First-principles data

| crystal | symmetry | theory | result |
|---|---|---|---|
| KPbRhBr6 | P-31c | r2SCAN+rVV10 | unit-cell volume (18 atoms) 590.9 Å³ |
| TaWSe<sub>4</sub> | Cmmm, #65 | MACE-MPA-0 (machine-learned potential) | unit-cell volume (Z = 2) 271.1 Å³; volume per atom 22.59 Å³ |
| Rh<sub>4</sub>Ga<sub>3</sub>Ge | R3, #146 | r²SCAN | unit-cell volume (hexagonal axes) 340.1 Å³; number of formula units Z 3; volume per atom 14.17 Å³ |
| W<sub>2</sub>Ag<sub>2</sub>CuAl<sub>3</sub> | P4mm, #99 | EAM (force field) | unit-cell volume (Z = 1) 130.6 Å³; volume per atom 16.33 Å³ |
| CsScTe2 | R-3m | r2SCAN+rVV10 | unit-cell volume (hexagonal axes) 425.3 Å³; number of atoms in the cell 12; volume per atom 35.44 Å³ |
| ScAgPb | F-43m, #216 | r²SCAN | unit-cell volume (12 atoms) 285.9 Å³ |
| InGaAsBi | P-4m2, #115 | PBEsol+D3 | unit-cell volume 233.6 Å³; number of atoms in the cell 8 |
| YRu | R-3m, #166 | r2SCAN+D3(BJ)-ATM | unit-cell volume (hexagonal axes, Z = 3) 120.6 Å³ |
| TaWS4 | Pmma | r2SCAN+D3(BJ) | unit-cell volume (Z = 2) 224.5 Å³ |
| Zn2InCrS5 | P3m1 | r2SCAN+rVV10 | unit-cell volume (Z = 1) 182.6 Å³ |
| Ba<sub>3</sub>La<sub>3</sub>YO<sub>9</sub> | R3, #146 | GGA-PBEsol | unit-cell volume (hexagonal axes, Z = 3) 895.3 Å³ |
| Sc<sub>3</sub>Ni<sub>2</sub>Si<sub>4</sub> | C2/m, #12 | SevenNet-l3i5 (machine-learned potential) | unit-cell volume 279.3 Å³; number of formula units Z 2 |
| SrCdF4 | I41/a | vdW-DF2 | unit-cell volume (Z = 4) 382.6 Å³; volume per atom 15.94 Å³ |
| K2LaPuO6 | Fm-3m | r²SCAN | unit-cell volume 669.2 Å³; number of atoms in the cell 40 |
| Ag<sub>2</sub>U<sub>3</sub>S<sub>8</sub> | C2/m, #12 | r2SCAN+rVV10 | unit-cell volume (Z = 2) 637.3 Å³; volume per atom 24.51 Å³ |
| glaserite-type K<sub>3</sub>NaCr<sub>2</sub>O<sub>8</sub> | - | MACE-MPA-0 (machine-learned potential) | unit-cell volume (14 atoms) 236.1 Å³ |
| ordered Cs<sub>0.6</sub>Rb<sub>0.4</sub>I | C2/m, #12 | r2SCAN+rVV10 | unit-cell volume (20 atoms) 1064 Å³ |
| TiSi<sub>3</sub>C<sub>4</sub> | P3m1, #156 | GGA-PBEsol | unit-cell volume (Z = 1) 87.56 Å³ |
| LaNi<sub>2</sub>O<sub>4</sub> | I4<sub>1</sub>/a, #88 | HSE | unit-cell volume 323.8 Å³; number of atoms in the cell 28 |
| PbMgS<sub>2</sub> | P-6m2, #187 | rev-vdW-DF2 | unit-cell volume (8 atoms) 237.9 Å³; volume per atom 29.74 Å³ |
| AgPt<sub>7</sub>Ge<sub>2</sub> | Cm, #8 | SCAN+rVV10 | unit-cell volume (Z = 2) 316.0 Å³ |
| BaCe<sub>2</sub>O<sub>4</sub> | Fd-3m, #227 | r²SCAN | unit-cell volume 1115 Å³; number of formula units Z 8 |
| EuPt<sub>4</sub>In | F-43m, #216 | r²SCAN | unit-cell volume (Z = 4) 445.9 Å³ |
| Sc<sub>5</sub>CuSe<sub>6</sub>S<sub>2</sub> | R3m, #160 | CHGNet 0.3.0+D3(BJ) (machine-learned potential) | unit-cell volume (hexagonal axes) 948.6 Å³; number of atoms in the cell 42; volume per atom 22.58 Å³ |